DFT results

| crystal | symmetry | case | functional | calculated band-gap energy [eV] |
|---|---|---|---|---|
| Mo3PtB4 | Pmmm | +1.5% uniaxial strain along [100] | r2SCAN | 0.00 |